a film of triclinic Te3SeO8(001) on α-BiNbO4(110) was studied in r²SCAN+rVV10, where its interfacial work of separation equals 0.465 J/m2, its shortest interatomic distance across the interface equals 2.28 Å and its interface dipole potential step ΔV equals 0.00969 eV.

F-43m InP(110) on Pmmm KAuO2(010), fit 2 was studied in r²SCAN+rVV10, where its interfacial work of separation equals 0.257 J/m2, its shortest interatomic distance across the interface equals 3.12 Å and its interface dipole potential step ΔV equals 1.16 eV.

Within r²SCAN+rVV10, a film of ZrSi2-type HfGe2(021) on tetragonal AlGaAs2(112) [zincblende (110)] (remark: this method failed a lab check: work of separation) is found to have an interfacial work of separation of 0.85 J/m2.

Within r²SCAN+rVV10, a film of hexagonal MoSe2(0001) on tetragonal MgF2(101) is found to have an interfacial work of separation of 0.28 J/m2, a shortest interatomic distance across the interface of 3.10 Å and an interface dipole potential step ΔV of -0.02 eV.

a film of cubic SrO(100) on trigonal MgCl2(0001) was studied in r²SCAN+rVV10, where its interfacial work of separation equals 0.230 J/m2, its shortest interatomic distance across the interface equals 3.28 Å and its interface dipole potential step ΔV equals 0.229 eV.

a film of hexagonal Cr2AlC(0001) on monoclinic Lu2WO6(001) was studied in r²SCAN+rVV10 (remark: this method failed a lab check: work of separation), where its interfacial work of separation equals 2.78 J/m2.

Within r²SCAN+rVV10, a film of In(101) on TiSi2(001) (C49 structure) is found to have an interfacial work of separation of 1.42 J/m2, an adhesion work (no more than twice the surface energy of the metal) of 1.03 J/m2, a θc of 0 degrees and an equilibrium interface separation deq of 2.23 Å.

Within r²SCAN+rVV10, a film of cubic BAs(100) on tetragonal Ba2SnO4(001) is found to have an interfacial work of separation of 1.25 J/m2, a shortest interatomic distance across the interface of 1.37 Å and an interface dipole potential step ΔV of 3.96 eV.

Within r²SCAN+rVV10, a film of orthorhombic RuP2(010) on hexagonal GaN(11-20) is found to have an interfacial work of separation of 2.08 J/m2, a shortest interatomic distance across the interface of 1.65 Å and an interface dipole potential step ΔV of 0.45 eV.

a film of cubic Cu3Au(110) on cubic Nb3Pt(100), lattice match 3 was studied in r²SCAN+rVV10, where its interfacial work of separation equals 3.93 J/m2, its shortest interatomic distance across the interface equals 2.54 Å and its Φ(Cu3Au) − Φ(Nb3Pt) equals 0.855 eV.

a film of hexagonal Ti(0001) on body-centered tetragonal In(101) was studied in r²SCAN+rVV10, where its interfacial work of separation equals 2.63 J/m2, its shortest interatomic distance across the interface equals 2.69 Å and its Φ(Ti) − Φ(In) equals 0.670 eV.

Within r²SCAN+rVV10, a film of hexagonal TaB2(10-11) on half-Heusler NdPdBi(110) (remark: this method failed a lab check: work of separation) is found to have an interfacial work of separation of 1.84 J/m2.

R-3m Bi2Te2S(0001) on R-3m RbYS2(0001) was studied in r²SCAN+rVV10, where its interfacial work of separation equals 0.23 J/m2 and its shortest interatomic distance across the interface equals 3.83 Å.

P63/mmc MoS2(0001) on P31c Si3N4(10-10) was studied in r²SCAN+rVV10, where its interfacial work of separation equals 0.668 J/m2, its shortest interatomic distance across the interface equals 2.31 Å and its interface dipole potential step ΔV equals -0.958 eV.

a film of cubic ZrMo2(110) on monoclinic NbSb2(20-1) was studied in r²SCAN+rVV10, where its interfacial work of separation equals 3.20 J/m2, its shortest interatomic distance across the interface equals 2.72 Å and its Φ(ZrMo2) − Φ(NbSb2) equals -0.812 eV.

Within r²SCAN+rVV10, a film of rhombohedral Sb(0001) on B2 HoRh(110) is found to have an interfacial work of separation of 1.65 J/m2, a shortest interatomic distance across the interface of 2.59 Å and a Φ(Sb) − Φ(HoRh) of 0.536 eV.

Within r²SCAN+rVV10, Fm-3m BaS(100) on Imma Ca3GeO(100) is found to have an interfacial work of separation of 0.630 J/m2, a shortest interatomic distance across the interface of 2.79 Å and an interface dipole potential step ΔV of -0.362 eV.

Within r²SCAN+rVV10, I4/mcm SrS2(100) on P-3m1 La2O2S(01-11) is found to have an interfacial work of separation of 0.72 J/m2, a shortest interatomic distance across the interface of 2.52 Å and an interface dipole potential step ΔV of 0.67 eV.

Within r²SCAN+rVV10, I4/mcm Zr2Ni(110) on Fm-3m Al(100) is found to have an interfacial work of separation of 3.38 J/m2, a shortest interatomic distance across the interface of 2.79 Å and a Φ(Zr2Ni) − Φ(Al) of -0.861 eV.

Within r²SCAN+rVV10, a film of hexagonal WN(0001) on orthorhombic BaCO3(100) (remark: this method failed a lab check: work of separation) is found to have an interfacial work of separation of 1.49 J/m2.

I4/mmm In(101) on Pnma SrNbO3(010) was studied in r²SCAN+rVV10, where its interfacial work of separation equals 1.09 J/m2, its shortest interatomic distance across the interface equals 3.44 Å and its Φ(In) − Φ(SrNbO3) equals 1.63 eV.

Within r²SCAN+rVV10, Pm-3n Mo3Ge(110) on Im-3m W(110), fit 3 is found to have an interfacial work of separation of 5.12 J/m2, a shortest interatomic distance across the interface of 2.47 Å and a Φ(Mo3Ge) − Φ(W) of -0.978 eV.

Within r²SCAN+rVV10, I4/mmm BaO2(110) on P-3m1 Ag2BaS2(10-11), fit 2 is found to have an interfacial work of separation of 0.692 J/m2, a shortest interatomic distance across the interface of 2.74 Å and an interface dipole potential step ΔV of -1.31 eV.

Within r²SCAN+rVV10, a film of bcc Li(110) on Heusler Co2FeSi(111), lattice match 3 is found to have an interfacial work of separation of 2.37 J/m2, a shortest interatomic distance across the interface of 2.53 Å and a Φ(Li) − Φ(Co2FeSi) of -1.80 eV.